According to DFT-r2SCAN, Ga<sub>4</sub>Nd<sub>3</sub>LaO<sub>12</sub> (Pm) has a volume of the unit cell of 232.8 Å³, a number of formula units Z of 1 and a volume per atom of 11.64 Å³.